- K2MnSi4O10 [P-1, no. 2]: hybrid DFT (HSE06) sizes of the largest moments within atomic spheres (Mn) 4.14 μB
- RbGdFeO3 [P21/m]: hybrid DFT (HSE06) sizes of the largest moments within atomic spheres (Gd) 6.87 μB, sizes of the largest moments within atomic spheres (Fe) 3.21 μB